DFT results

We ran PBE on AlLiSiS$_4$ (#82) and found that its volume of the conventional unit cell (14 atoms) is 297.8 Å³.

We ran r2SCAN on TaN (P63/mmc) and found that its volume of the conventional unit cell is 43.18 Å³, its number of atoms in the cell is 4 and its volume per atom is 10.80 Å³.